Computed values

[HSE06 + spin-orbit coupling] SrLa2WO7 (P21/c, monoclinic), holes (remark: The holes are so heavy that they may hop rather than move in bands, which the calculation assumes): Seebeck coefficient at 600 K and a carrier concentration of 1e+18 cm⁻³ = 786 μV/K, Seebeck coefficient at 600 K and a carrier concentration of 1e+19 cm⁻³ = 588 μV/K, Seebeck coefficient at 600 K and a carrier concentration of 1e+20 cm⁻³ = 389 μV/K, Seebeck coefficient at 600 K and a carrier concentration of 1e+21 cm⁻³ = 193 μV/K
[r2SCAN + spin-orbit coupling] Sr2Bi2O5 (P21/m, monoclinic), conduction-band electrons: Seebeck coefficient at 600 K and a carrier concentration of 1e+18 cm⁻³ = -680 μV/K, Seebeck coefficient at 600 K and a carrier concentration of 1e+19 cm⁻³ = -482 μV/K, Seebeck coefficient at 600 K and a carrier concentration of 1e+20 cm⁻³ = -286 μV/K, Seebeck coefficient at 600 K and a carrier concentration of 1e+21 cm⁻³ = -104 μV/K
[r2SCAN + spin-orbit coupling] CsCl-type silver fluoride, holes (remark: The undoped crystal's own electrons and holes change the coefficient by 10 μV/K or more up to 10²¹ per cm³ at 300 K, up to 10²¹ at 600 K and up to 10²¹ at 900 K, and the second set's often at heavier doping and lower temperature too. Those values, of which some even have their sign reversed, hang on the overlap, and on giving electrons and holes the same relaxation time. r2SCAN can close a real gap. HSE06 gives these bands a gap of 1.18 eV): Seebeck coefficient at 600 K and a carrier concentration of 1e+18 cm⁻³ = -33 μV/K, Seebeck coefficient at 600 K and a carrier concentration of 1e+19 cm⁻³ = -31 μV/K, Seebeck coefficient at 600 K and a carrier concentration of 1e+20 cm⁻³ = -2 μV/K, Seebeck coefficient at 600 K and a carrier concentration of 1e+21 cm⁻³ = 157 μV/K
[HSE06 + spin-orbit coupling] ZnGa2SiAs4 (I-42m, tetragonal), holes: Seebeck coefficient at 600 K and a carrier concentration of 1e+18 cm⁻³ = 558 μV/K, Seebeck coefficient at 600 K and a carrier concentration of 1e+19 cm⁻³ = 363 μV/K, Seebeck coefficient at 600 K and a carrier concentration of 1e+20 cm⁻³ = 188 μV/K, Seebeck coefficient at 600 K and a carrier concentration of 1e+21 cm⁻³ = 75 μV/K
[HSE06 + spin-orbit coupling] diopside (CaMgSi2O6) (C2/c), electrons: Seebeck coefficient at 600 K and a carrier concentration of 1e+18 cm⁻³ = -479 μV/K, Seebeck coefficient at 600 K and a carrier concentration of 1e+19 cm⁻³ = -284 μV/K, Seebeck coefficient at 600 K and a carrier concentration of 1e+20 cm⁻³ = -114 μV/K
[HSE06 + spin-orbit coupling] Cs3GeF7 (P4/mbm, tetragonal), conduction-band electrons: Seebeck coefficient at 600 K and a carrier concentration of 1e+18 cm⁻³ = -499 μV/K, Seebeck coefficient at 600 K and a carrier concentration of 1e+19 cm⁻³ = -303 μV/K, Seebeck coefficient at 600 K and a carrier concentration of 1e+20 cm⁻³ = -128 μV/K
[HSE06 + spin-orbit coupling] Cd3Zn2TeSe4 (Imm2), electrons: Seebeck coefficient at 600 K and a carrier concentration of 1e+18 cm⁻³ = -311 μV/K, Seebeck coefficient at 600 K and a carrier concentration of 1e+19 cm⁻³ = -136 μV/K
[r2SCAN + spin-orbit coupling] Na2MgGeO4 (Pc), electrons: Seebeck coefficient at 600 K and a carrier concentration of 1e+18 cm⁻³ = -470 μV/K, Seebeck coefficient at 600 K and a carrier concentration of 1e+19 cm⁻³ = -276 μV/K, Seebeck coefficient at 600 K and a carrier concentration of 1e+20 cm⁻³ = -108 μV/K
[r2SCAN + spin-orbit coupling] BaLaCuTeS2 (Cmcm, orthorhombic), holes (remark: The undoped crystal's own electrons and holes change the coefficient by 10 μV/K or more up to 10¹⁸ per cm³ at 900 K, and the second set's often at heavier doping and lower temperature too. Those values hang on the gap, and on giving electrons and holes the same relaxation time. r2SCAN usually makes a gap too narrow. HSE06 gives these bands a gap of 1.60 eV): Seebeck coefficient at 600 K and a carrier concentration of 1e+18 cm⁻³ = 617 μV/K, Seebeck coefficient at 600 K and a carrier concentration of 1e+19 cm⁻³ = 419 μV/K, Seebeck coefficient at 600 K and a carrier concentration of 1e+20 cm⁻³ = 224 μV/K, Seebeck coefficient at 600 K and a carrier concentration of 1e+21 cm⁻³ = 63 μV/K
[HSE06 + spin-orbit coupling] KC3O5N4H (P-1), electrons (remark: The electrons are so heavy that they may hop rather than move in bands, which the calculation assumes): Seebeck coefficient at 600 K and a carrier concentration of 1e+18 cm⁻³ = -786 μV/K, Seebeck coefficient at 600 K and a carrier concentration of 1e+19 cm⁻³ = -588 μV/K, Seebeck coefficient at 600 K and a carrier concentration of 1e+20 cm⁻³ = -389 μV/K, Seebeck coefficient at 600 K and a carrier concentration of 1e+21 cm⁻³ = -186 μV/K
[r2SCAN + spin-orbit coupling] Hg2CdSe3 (Cc, monoclinic), conduction-band electrons (remark: The undoped crystal's own electrons and holes change the coefficient by 10 μV/K or more up to 10¹⁸ per cm³ at 300 K, up to 10¹⁸ at 600 K and up to 10¹⁹ at 900 K, and the second set's often at heavier doping and lower temperature too. Those values hang on the gap, and on giving electrons and holes the same relaxation time. r2SCAN can close a real gap): Seebeck coefficient at 600 K and a carrier concentration of 1e+18 cm⁻³ = -70 μV/K, Seebeck coefficient at 600 K and a carrier concentration of 1e+19 cm⁻³ = -79 μV/K
[r2SCAN + spin-orbit coupling] Sr2MgP2 (Cmc21, orthorhombic), holes: Seebeck coefficient at 600 K and a carrier concentration of 1e+18 cm⁻³ = 625 μV/K, Seebeck coefficient at 600 K and a carrier concentration of 1e+19 cm⁻³ = 429 μV/K, Seebeck coefficient at 600 K and a carrier concentration of 1e+20 cm⁻³ = 246 μV/K, Seebeck coefficient at 600 K and a carrier concentration of 1e+21 cm⁻³ = 110 μV/K
[HSE06 + spin-orbit coupling] KAs4O6(N3) (P6/mmm), holes: Seebeck coefficient at 600 K and a carrier concentration of 1e+18 cm⁻³ = 745 μV/K, Seebeck coefficient at 600 K and a carrier concentration of 1e+19 cm⁻³ = 546 μV/K, Seebeck coefficient at 600 K and a carrier concentration of 1e+20 cm⁻³ = 348 μV/K, Seebeck coefficient at 600 K and a carrier concentration of 1e+21 cm⁻³ = 149 μV/K
[DFT-HSE06] rock-salt neodymium nitride, holes: Seebeck coefficient at 600 K and a carrier concentration of 1e+18 cm⁻³ = 532 μV/K, Seebeck coefficient at 600 K and a carrier concentration of 1e+19 cm⁻³ = 455 μV/K, Seebeck coefficient at 600 K and a carrier concentration of 1e+20 cm⁻³ = 271 μV/K, Seebeck coefficient at 600 K and a carrier concentration of 1e+21 cm⁻³ = 134 μV/K
[r2SCAN + spin-orbit coupling] Bi2SnSe4 (R-3m, rhombohedral), conduction-band electrons (remark: The undoped crystal's own electrons and holes change the coefficient by 10 μV/K or more up to 10¹⁸ per cm³ at 300 K, up to 10¹⁹ at 600 K and up to 10²⁰ at 900 K, and the second set's often at heavier doping and lower temperature too. Those values, of which some even have their sign reversed, hang on the gap, and on giving electrons and holes the same relaxation time. r2SCAN usually makes a gap too narrow. HSE06 gives these bands a gap of 0.20 eV): Seebeck coefficient at 600 K and a carrier concentration of 1e+18 cm⁻³ = 43 μV/K, Seebeck coefficient at 600 K and a carrier concentration of 1e+19 cm⁻³ = -37 μV/K, Seebeck coefficient at 600 K and a carrier concentration of 1e+20 cm⁻³ = -86 μV/K
[r2SCAN + spin-orbit coupling] zirconium silicon sulfide (P4/nmm, tetragonal), holes (remark: The undoped crystal's own electrons and holes change the coefficient by 10 μV/K or more up to 10²⁰ per cm³ at 300 K, up to 10²¹ at 600 K and up to 10²¹ at 900 K, and the second set's often at heavier doping and lower temperature too. Those values hang on the overlap, and on giving electrons and holes the same relaxation time. r2SCAN can close a real gap): Seebeck coefficient at 600 K and a carrier concentration of 1e+20 cm⁻³ = 24 μV/K